Simulation summary

V2MoMn3B4 [Amm2]; r²SCAN + SOC; spin part of the magnetisation: 0.72 T
BaMg4Si3 [P4/mmm]; r2SCAN meta-GGA; C_abs/V of a small sphere in water (400–700 nm): 7.5 μm²/μm³; C_abs/V of a small sphere in water (700–1350 nm): 1.5 μm²/μm³
Fe4Al3 [R-3m]; r2SCAN meta-GGA; cell volume per atom: 12.6 Å³/atom
La2Pd5Pt [Pbam]; r2SCAN meta-GGA; free-carrier plasma frequency: 4.26 eV; square root of the mean-square Fermi velocity: 7.46 ×10⁵ m/s; bulk resistivity × electron mean free path: 21.1 ×10⁻¹⁶ Ω m²; lowest plasma frequency ωp: 4.04 eV; plasma frequency along the direction where it is highest: 4.54 eV; electrical resistivity times electron mean free path (ρ·λ) for transport along the best axis: 18.4 ×10⁻¹⁶ Ω m²